Simulation summary

Calculations on Zn3AsTe2(21-30) surface (P63mc, #186) with r2SCAN+rVV10 yield a work function of 4.8 eV. Calculations on Mo8Cr (I4/mmm, #139) with DFT-r2SCAN yield an incompressibility of 245 GPa. Calculations on a (110)-oriented film of ScHfZn2 (thickness ≈ 9 Å) with optB88-vdW yield a density of electronic states g(E) within roughly 0.2 eV on either side of the Fermi level of 1.006 states/eV per atom. With DFT-r2SCAN, we obtain for a crystalline Ti3YN4 gate on a-Al2O3, with 4.5 O/nm² at the interface (remark: a learned potential made the glass) a Φm of the separated electrode of 4.968 eV. Calculations on Ag2BiO3 (Pnn2, #34) with DFT-r2SCAN yield a K/G of 8.57, a speed of longitudinal sound waves of 3.82 km s⁻¹, a shear wave velocity of 1.21 km s⁻¹, an average sound speed v_avg of 1.38 km s⁻¹, a Debye characteristic temperature of 166 K and a κL,min of 0.57 W/m·K. With vdW-DF2, we obtain for Sr3MgO (Pm-3m, #221) a volume of 31 Å³/atom. With r2SCAN+rVV10, against HSE06's band edges, we obtain for a Ti_Ga center in AgGaTeS (Cc, #9) a donor energy level below the bottom of the conduction band of 0.92 eV, a depth ΔE of the deepest defect level from the closer of Ec and Ev of 0.71 eV, a defect emission peak energy of 0.77 eV and a classical carrier capture barrier ΔEb of 1.00 eV. With DFT-r2SCAN, we obtain for Rh5PtNi4 (P3m1) (-1.2% uniaxial strain along [0001]) (remark: doubtful) a volume of 13 Å³/atom. With r2SCAN, intrinsic part, bands filled at 300 K, we obtain for Al2BiAs (I-42d) a σSH (r2SCAN, spin ∥ spin current) of 2 ħ/e S/cm and a spin Hall conductivity σSH from the r2SCAN meta-GGA of 2 ħ/e S/cm. Calculations on C5H3CoN8NaO2 (C2/c, #15) with r2SCAN+rVV10 yield a net magnetic moment μ of 0.0 μB per atom. With DFT-r2SCAN, we obtain for BaMgZn2Al(001) surface (I-4m2, #119) (outermost layer Ba, subsurface Zn and, on the other side, outermost layer Zn, subsurface MgAl) a mean surface energy γ of 0.84 J m-2 and a mean tensile surface stress τ (in-plane average) of 0.4 N/m. Calculations on KBa3NbO6 (R-3c, #167) (at T = 600 K) with DFT-r2SCAN yield a median free path of the heat carriers of 14 nm, a thermal-conductivity-weighted median phonon group velocity of 2.3 km s⁻¹ and a thermal-conductivity-weighted median phonon lifetime of 5.8 ps. Calculations on U4Co3Ni (P-4m2, #115) with derived from the RPA on the volume (on r2SCAN's orbitals) yield a ρ_RPA of 16.68 g/cm3. Calculations on LuWF6 (Fm-3m) with SevenNet-0 (machine-learned potential) yield a lowest optical phonon frequency at Γ (imaginary shown as negative) of -30.32 cm^-1. With DFT-r2SCAN, we obtain for defect chalcopyrite ZnGa2Se4 an energy to release solid Se of 0.93 eV per Se atom and a relative mass loss Δm/m0 for the first Se removal step of 15.2 %. Calculations on C2/c Lu2SiO5(20-1) on Pnma SnS(100) with r2SCAN+rVV10 yield a W_sep of 0.544 J m-2, a shortest film–substrate distance of 2.35 Å and a dipole-induced potential shift at the interface of 0.0110 eV.